We ran DD-RSH-CAM with spin-orbit coupling on Mg3TeO6 in R-3 and found that its theoretical DD-RSH-CAM minimum direct gap minus fundamental gap is 0.19 eV.
We ran r2SCAN on SrFe12B6 in R-3m and found that its principal EFG component Vzz at the Sr site is -1.88 ×10²¹ V/m², its asymmetry parameter of the electric field gradient at Sr is 0.00, its size of the Sr NMR quadrupolar coupling CQ is 13.9 MHz, its position of the highest-frequency peak in the strontium NQR spectrum is 2.31 MHz, its principal EFG component Vzz at the B site is 0.87 ×10²¹ V/m² and its asymmetry parameter of the electric field gradient at B is 0.46.
When Fe2Ni in Cmcm is calculated with PET-OMat-S (machine-learned potential), the volume per atom is 11.4 Å^3/atom.
When amorphous B0.63N0.37:H (27 at.% H, 2.744 g/cm3) is calculated with r²SCAN+rVV10 (remark: a learned potential made the glass; the glass is under strong stress; this method failed its lab check; its conductivities tend to be low), the vibrational thermal conductivity at 100 K in the Allen–Feldman model is 0.484 W/(m·K), the vibrational thermal conductivity at 150 K in the Allen–Feldman model is 0.888 W/(m·K), the vibrational thermal conductivity at 200 K in the Allen–Feldman model is 1.27 W/(m·K), the vibrational thermal conductivity at 250 K in the Allen–Feldman model is 1.60 W/(m·K), the vibrational thermal conductivity at 400 K in the Allen–Feldman model is 2.29 W/(m·K) and the vibrational thermal conductivity at 500 K in the Allen–Feldman model is 2.56 W/(m·K).
When CsRbK2CuAs2 in R3m is calculated with r2SCAN, the lowest optical phonon frequency at Γ (imaginary shown as negative) is 32.61 1/cm.
We ran HSE06 on Li on the Mg site (Li(Mg)) in inverse spinel Mg2SnO4 in Imma (site 4e at 0 0.25 0.64) (remark: further charges may be stable) and found that its transition level ε(0/−) measured from the VBM is 0.98 eV and its transition level ε(0/−) measured down from the CBM is 3.50 eV.
When C10H13ClN2O4S in C2/m is calculated with HSE06, the theoretical band gap is 4.10 eV.
We ran rVV10 on CIN in Pmmn and found that its lowest optical phonon frequency at Γ (imaginary shown as negative) is 45.59 1/cm.
We ran r2SCAN on a (0 1 1)-oriented TmNiC2 surface in Amm2 (Ni-terminated, with C beneath) and found that its WF is 3.71 eV.
We ran r2SCAN on CrCo3 in Pmmn and found that its CIELAB lightness is 86, its a* (CIELAB colour) is -1, its CIE b* is 1 and its chroma in the CIE L*a*b* colour space is 1.
When HfPdPtAu in I-4m2 is calculated with r2SCAN, the incompressibility is 205 GPa.
When beta-W is calculated with r2SCAN (remark: without LO-TO splitting), the highest optical phonon frequency at Γ is 248 1/cm.
When AgMn2AlTe4 in I-4 is calculated with r²SCAN+rVV10, the mass per unit volume is 5.14 g/cm³, the energy above the convex hull of competing phases is 20 meV atom⁻¹ and the cohesion energy is 3.44 eV/atom.
When Cu3NiSiS5 in P1 (wavelength: 555, thickness: 200) is calculated with r2SCAN, the CIELAB b* is -8, the C* is 11, the flat-surface absorptance averaged over the solar spectrum is 66 %, the light transmittance τv of a layer of thickness 200 nm under daylight illumination is 9 %, the bandwidth of hyperbolic dispersion is 0.00 eV and the polarization contrast in reflectance at 555 nm is 2 points.
We ran SevenNet-l3i5 (machine-learned potential) on ordered CaSe0.8Te0.2 in I4/m and found that its volume per atom is 27.8 Å^3/atom.
We ran r2SCAN on Ti3Mn2Co in P4/mmm and found that its reflectivity for light of wavelength 450 nm is 55 %, its reflectivity for light of wavelength 550 nm is 52 %, its reflectivity for light of wavelength 633 nm is 52 % and its reflectivity for light of wavelength 650 nm is 52 %.